According to HSE06, K$_2$BaIrO$_4$ (I$\bar{4}$m2) has a computed electronic band gap of 2.34 eV. At the r²SCAN with HSE06 band edges level, a lithium vacancy in Li$_2$MgBr$_4$ (Cmmm) (remark: further charges may be stable) shows a ZPL (e⁻ capture at q = 0) of 4.41 eV, a Franck–Condon shift for electron capture at charge 0 of 1.73 eV, a mean phonon energy E$_{ph}$ for capture of an electron by the 0 charge state of 22 meV, a lower bound on the HR factor for electron capture at charge 0 of 77.0, a classical barrier for electron capture by multiphonon emission at a center of charge 0 of 1.03 eV and a luminescence peak if a centre of charge 0 captures an electron radiatively of 2.68 eV. At the r²SCAN+rVV10 level, Ag$_4$MnO$_3$S (P1) shows a mean atomic volume of 15.1 Å³/atom. At the r2SCAN level, Zr$_5$CoBi$_3$ (P6$_3$/mcm) shows a net spin moment of 0.00 Bohr magnetons per atom. At the r2SCAN level, the (001) surface of Ir$_2$Pt$_3$P$_{10}$ (Pc) (remark: may be polar) shows a specific surface energy of 1.82 J m-2. At the r2SCAN level, Ba$_2$SrRu$_3$O$_9$ (R$\bar{3}$m) shows a mean atomic volume of 13.4 Å³/atom. According to r2SCAN, BaCr$_2$S$_3$ (Cmcm) has an elastic constant C$_{11}$ of 60.6 GPa, an elastic constant C$_{12}$ of 28.3 GPa, an elastic constant C$_{13}$ of 29.3 GPa, an elastic constant C$_{22}$ of 40.9 GPa, an elastic constant C$_{23}$ of 22.0 GPa and an elastic constant C$_{33}$ of 89.5 GPa. According to r2SCAN, LaY2Pt4 (Immm) has a 5d-projected electron count per La site in the occupied bands of 1.9, a La 5d-band center vs. E$_F$ (occupied states) of -3.15 eV, a 4f-projected electron count per La site in the occupied bands of 0.2, a La 4f-band center vs. E$_F$ (occupied states) of -2.55 eV, a 4d-projected electron count per Y site in the occupied bands of 1.9 and an Y 4d-band center vs. E$_F$ (occupied states) of -2.84 eV. At the r²SCAN+rVV10 level, Mn$_2$TiS$_6$ (P$\bar{3}$m1) shows a spontaneous magnetization of 0.42 T. According to r2SCAN, Ca$_2$Rh$_3$IrSn$_4$ (P$\bar{4}$m2) has an imaginary part of the interband dielectric function at 3 eV of 7.3 and an imaginary part of the interband dielectric function at 5 eV of 5.9. According to PBEsol, an iridium dopant on a cobalt site in Fe$_6$CoNi$_5$ (P4/mmm) (substituted fraction x = 1/4) has a ΔE$_{sub}$ of -0.04 eV. At the HSE06 level, P on Si's site next to a vacancy of Si in β-Si3N4 (P63/m) (remark: the host may rearrange around P_Si–v_Si(+1); P_Si–v_Si can rearrange into a lower defect; v_Si can rearrange into a lower defect) shows a binding energy ((P$_{\mathrm{Si}}$–V$_{\mathrm{Si}}$)$^{+}$ formed from P$_{\mathrm{Si}}^{+}$ + V$_{\mathrm{Si}}^{0}$, isolated defects minus complex) of 0.59 eV. According to HSE06, AgFeCl$_3$I (P1) has a formation enthalpy of -0.85 eV/atom. At the r2SCAN level, V$_3$Rh (Cmcm) shows a V 3d contribution to N(E$_F$) in states per eV per V atom of 0.60 and a Rh 4d contribution to N(E$_F$) in states per eV per Rh atom of 0.36. At the r2SCAN level, Sc$_3$Co$_2$Ru (P4/mmm) shows a mean ε2 over 800–2500 nm (interband only, no Drude term) of 31. At the r2SCAN level, tri-alpha-PbO2-type ZnTa$_2$O$_6$ shows a band center of the strongest IR absorption of 256 cm⁻¹, an intensity of the strongest infrared line of 1964 km/mol, a total IR intensity of 13162 km/mol and a highest polar longitudinal optical phonon frequency of 890 cm⁻¹. At the r2SCAN level, chalcopyrite BeGeAs$_2$ (T/K = 600) shows a lattice thermal conductivity κ$_L$ in the a direction of 21 W m⁻¹ K⁻¹, a b-direction phonon thermal conductivity k$_{ph}$ of 21 W m⁻¹ K⁻¹ and a phonon thermal conductivity parallel to c of 20 W m⁻¹ K⁻¹. At the r²SCAN+rVV10 level, La2BiTe (R-3m) shows a reflectivity (450 nm) of 35 %, a reflectivity (550 nm) of 31 %, a reflectivity (633 nm) of 31 % and a reflectivity (650 nm) of 30 %. According to r2SCAN, CaSc$_2$Ga$_6$ (Immm) has an unsigned quadrupole coupling constant (QCC) of Sc of 17.3 MHz and a highest Sc NQR frequency of 3.64 MHz. At the r2SCAN level, La2IrPd3Si4 (P-4m2) shows an imaginary part of the interband dielectric function at 0.5 eV of 64, an imaginary part of the interband dielectric function at 0.75 eV of 50, an imaginary part of the interband dielectric function at 1 eV of 25, an imaginary part of the interband dielectric function at 1.25 eV of 20, an imaginary part of the interband dielectric function at 1.5 eV of 19 and an imaginary part of the interband dielectric function at 2 eV of 14. According to HSE06, Os$_2$OBr$_8$ (C2/m) has a maximum absolute local magnetic moment on Os (atomic-sphere integration) of 0.98 μB and a maximum absolute local magnetic moment on Br (atomic-sphere integration) of 0.13 μB. At the PBEsol level, LiCu$_3$TiS$_4$ (P$\bar{4}$3m) (remark: without LO-TO splitting) shows a highest Γ-point phonon frequency of 451 cm⁻¹. At the r²SCAN with HSE06 band edges level, a sulfur dopant on a phosphorus site in YZnPO (R$\bar{3}$m) (remark: further charges may be stable) shows a zero-phonon transition energy for hole capture by the q = -1 defect of 1.78 eV, a Franck-Condon shift d$_{FC}$ for capture of a hole by a center of charge -1 of 0.85 eV, an average vibrational quantum for hole capture by a center of charge -1 of 23 meV, a Huang–Rhys factor S (lower bound, hole capture, q = -1) of 37.0, a classical energy barrier for hole capture by multiphonon emission at charge -1 of 0.25 eV and a PL peak position for radiative hole capture by the -1 charge state of 0.92 eV. According to HSE06, TiNbRu3Ga (Amm2) (-3% uniaxial strain along [001]) has a density of states N(E) averaged over approximately E$_F$ ± 0.2 eV of 0.106 states/eV per atom, an E$_{strained}$ − E$_{unstrained}$ of 13.70 meV atom⁻¹ and a σ$_{uniaxial}$ (tensile > 0) of -10.13 GPa. According to r²SCAN+rVV10, Li$_4$Pm$_3$TmTe$_8$ (R$\bar{3}$m) has an ab-plane effective electron mass of 0.42 m_0 and an effective mass of electrons along the crystallographic c axis of 0.55 m_0. At the r2SCAN level, La3RhGa3Si2 (P-62m) shows an absorption cross section per particle volume (C$_{abs}$/V) for a small sphere immersed in water, 400 to 700 nm of 11 μm²/μm³ and an absorption cross section per particle volume (C$_{abs}$/V) for a small sphere immersed in water, 700 to 1350 nm of 3.5 μm²/μm³. According to r2SCAN, Ca4Al6CrO16 (I-4) has an ε$_s$ of 8.0. At the r2SCAN level, Zr$_3$Ni$_8$Au (P3m1) shows a mean atomic volume of 13.4 Å³/atom. According to r²SCAN with HSE06 band edges, a lithium dopant on a calcium site in SrCa$_5$O$_6$ (C2/m) (lattice site 4h, frac. coords 0 0.17 0.5, in the growth limit where the defect forms most readily) (remark: further charges may be stable) has a formation energy ΔE$_f$ with the Fermi level at the center of the bandgap of -0.10 eV. According to r²SCAN+rVV10, BaMgHgCl$_6$ (P312) has an electron DOS effective mass of 0.77 m_0, an effective density of states in the conduction band at 300 K of 1.7e+19 per cm³, a splitting between the lowest and second-lowest conduction bands of 2.79 eV, an effective mass of holes of 4.8 m_0, a density of states effective mass of holes of 8.9 m_0 and an effective valence band density of states (300 K) of 6.7e+20 per cm³. At the r²SCAN+rVV10 level, TaNb$_2$VTe$_8$ (R3m) shows a ρ of 7.33 g/cm^3, a decomposition energy ΔE$_d$ (compound minus competing phases) of 45 meV atom⁻¹, an atomization energy per atom of 4.38 eV/atom and a total DOS at the Fermi energy of 0.39 per eV per atom. At the r²SCAN+rVV10 level, amorphous Si$_{55}$H$_{37}$N$_8$ (1.890 g/cm3) (remark: a learned potential made the glass) shows a harmonic lattice specific heat C$_V$ at 100 K of 0.335 J/(g K), a harmonic lattice specific heat C$_V$ at 150 K of 0.518 J/(g K), a harmonic lattice specific heat C$_V$ at 200 K of 0.672 J/(g K), a harmonic lattice specific heat C$_V$ at 250 K of 0.795 J/(g K), a harmonic lattice specific heat C$_V$ at 300 K of 0.891 J/(g K) and a harmonic lattice specific heat C$_V$ at 400 K of 1.03 J/(g K).